Simulation summary

Ca2 O4 Zr1 [I4/mmm, #139] by hybrid DFT (HSE06) => calculated band gap 4.66 eV
AsOF [Pna21], +3% uniaxial strain along [001], other dimensions held by rVV10 (remark: doubtful: it relaxed to a cell whose proportions differ from the given one's by over 8%) => lowest optical phonon at the zone centre (negative if imaginary) 54.34 cm⁻¹
Ag1 O5 Sn1 V1 [C2/c, #15] by r²SCAN shifted to the HSE06 gap => onset of direct absorption at 1 per μm 3.28 eV, calculated onset above band gap 0.48 eV, onset of direct absorption at 10 per μm 3.70 eV, direct absorption at 589 nm 0.00 per μm, efficiency of an ideal solar cell 0.5 μm thick by direct absorption 2.7 %
Ca8Ni3Pt [Pm], -1.6% uniaxial strain along [001] by PET-MAD-S 1.6 (machine-learned potential) => volume 29.3 Å³/atom
Bi1 Ge1 Mo1 [P4/nmm, #129] by r²SCAN+rVV10 => magnetic moment 0.00 μB/atom
Mg3 Se1 Te2(0 1 0) surface [Cc, #9], outermost layer MgTeSe, subsurface Mg, from the bulk band edges by r²SCAN+rVV10 => surface electron affinity 3.22 eV
Mg1 O4 W1 [Pbcn, #60] by DFT (r2SCAN) => energy above hull 49 meV/atom, cohesive energy 6.11 eV/atom, density 6.75 g/cm³, formation energy with spin-orbit coupling -2.596 eV/atom [measured: Mg1 O4 W1 (P2/c): density 6.89 g/cm³, formation enthalpy -1516 kJ/mol, or -2.619 eV/atom (298 K)]
C2 V3 [P21/m, #11] by DFT (r2SCAN) => plasma frequency 3.41 eV, rms Fermi velocity 2.62 ×10⁵ m/s, resistivity times mean free path 12.2 ×10⁻¹⁶ Ω m², lowest plasma frequency 2.91 eV, highest plasma frequency 3.92 eV, resistivity times mean free path along best axis 9.60 ×10⁻¹⁶ Ω m²
As4 Ba3 Cu2 Zn2 [P-3m1, #164] by r²SCAN+rVV10 => mean phonon frequency (Ba) 91 cm-1, mean phonon frequency (Cu) 128 cm-1, mean phonon frequency (Zn) 125 cm-1, mean phonon frequency (As) 148 cm-1
Br3 Sc1 [R-3, #148], holes by r²SCAN + spin-orbit coupling => Seebeck coefficient at 600 K (doping 1e+18 per cm³) 688 μV/K, Seebeck coefficient at 600 K (doping 1e+19 per cm³) 490 μV/K, Seebeck coefficient at 600 K (doping 1e+20 per cm³) 296 μV/K, Seebeck coefficient at 600 K (doping 1e+21 per cm³) 123 μV/K
Ag2ZnGeS4 [Pmn21] by GW (G0W0@r²SCAN) => calculated band gap 2.00 eV [measured: Ag2ZnGeS4 (tetragonal, I-42m): band gap 2.5 eV]
Au2 Cs1 F7 [C2/c, #15] by hybrid DFT (HSE06) => calculated band gap 4.01 eV
Cu2 Se2 Te1 Zr1 [C2/m, #12] by DFT (r2SCAN) => nearest neighbours (Cu–Se) 2.40 Å, nearest neighbours (Zr–Se) 2.55 Å, nearest neighbours (Cu–Te) 2.59 Å
Co1 Ga3 Sc1 [Pm-3m, #221] by DFT (r2SCAN) => colour CIELAB (L*) 77, colour CIELAB (a*) 1, colour CIELAB (b*) -1, colour CIELAB (C*) 1
CdSiSb2 [I-42d] by DFT (r2SCAN) => mean static permittivity 16.0, mean polar phonon 19 meV, mean phonon 20 meV
Ba1 Co2 O7 Sn2 [C2/m, #12] by r²SCAN+U => largest spin moment within a sphere 2.59 μB
Cs6 I8 Sr1 [R-3, #148] by r²SCAN+rVV10 => energy above hull 31 meV/atom, cohesive energy 3.02 eV/atom, density 4.02 g/cm³, formation energy with spin-orbit coupling -1.793 eV/atom
As1 Co4 Sb3 [Pmm2, #25] by DFT (LDA) => density of states within about 0.4 eV of the Fermi level 0.737 states/eV per atom
Sc2HfAl9 [P4/mmm] by DFT (r2SCAN) => interband ε2 (0.5 eV) 42, interband ε2 (0.75 eV) 31, interband ε2 (1 eV) 21, interband ε2 (1.25 eV) 17, interband ε2 (1.5 eV) 17, interband ε2 (2 eV) 26
Al1 Pd3 Sn4 Sr2 [P-4m2, #115] by DFT (r2SCAN) => unscreened plasma energy of free electrons 4.73 eV, least unscreened plasma energy over polarisations 3.52 eV, lowest plasmon 12.24 eV, plasmonic quality −ε1/ε2 at 633 nm 0.32, sunlight absorbed by an opaque piece 40 %, daylight through a 10 nm film 40 %
Mn2FeNi [Pmm2] by hybrid DFT (HSE06) => lowest optical phonon at the zone centre (negative if imaginary) 146.7 cm⁻¹
rock-salt KH, K(i) center by DD-RSH-CAM => transition level above valence band (+1/0) 6.32 eV, transition level below conduction band (+1/0) 0.14 eV
Mo1 Pd1 Ta2 [P4/mmm, #123] by DFT (r2SCAN) => interband ε2 (0.5 eV) 64, interband ε2 (0.75 eV) 41, interband ε2 (1 eV) 29, interband ε2 (1.25 eV) 23, interband ε2 (1.5 eV) 20, interband ε2 (2 eV) 25
Ca5 Ir3 O12 [P-62m, #189] by DFT (r2SCAN) => density 6.57 g/cm³, energy above competing phases -27 meV/atom, cohesive energy 5.45 eV/atom, states at Fermi level 0.15 per eV per atom
Rh4 Sm5 [Pnma, #62] by DFT (r2SCAN) => nearest neighbours (Rh–Rh) 2.68 Å, nearest neighbours (Sm–Rh) 2.75 Å
Br5 Cu1 Rb1 Tl2 [I4cm, #108] by r²SCAN+U+rVV10 => formation energy -1.01 eV/atom
BaNiCo3O8 [R-3m] by r²SCAN+U (remark: without LO-TO splitting) => highest zone-center phonon 641 cm-1
Al1 Cu1 Se1 Te1 [Cc, #9], free carriers (electrons) by r²SCAN + spin-orbit coupling => highest power factor over relaxation time (with a coefficient of at least 100 microvolt per K, 300 K) 1.5 ×10¹⁰ W/(m K² s)
Pd2In2Al [P-3m1] by DFT (r2SCAN) => reflectance (450 nm) 51 %, reflectance (550 nm) 52 %, reflectance (633 nm) 52 %, reflectance (650 nm) 52 %
Co1 La6 Zn2 [P-62m, #189] by DFT (r2SCAN) => absorption of a small sphere in water (400 to 700 nm) 16 μm²/μm³, absorption of a small sphere in water (700 to 1350 nm) 3.4 μm²/μm³
C17H12BrNO [P-1, #2] by r²SCAN+rVV10 => shear modulus 6.4 GPa, Young's modulus 16.4 GPa, Poisson ratio 0.29, density 1.69 g/cm³, hydrostatic bulk modulus 12.2 GPa, universal anisotropy index 2.7
C1 Nb1 W1 [P3m1, #156] by DFT (LDA) => formation energy -0.34 eV/atom